Calculated properties

Cd3HgTe4 [R3m], arsenic-for-tellurium substitution (site 2 of 4), 6.25% As / PBE / unit-cell edge length a: 4.656 Å / unit-cell parameter c: 45.82 Å / ⟨d_NN⟩ (dopant site, 4-fold coordination): 2.631 Å / volume change per atom: -1.547 %
AlBN2 [Pmc2_1] / PBEsol / unit-cell edge length a: 2.817 Å / cell parameter along the b axis: 5.014 Å / unit-cell parameter c: 4.556 Å / crystal density: 3.396 g/cc / average nearest-neighbor distance ⟨d_NN⟩: 1.657 Å / shortest interatomic contact: 1.555 Å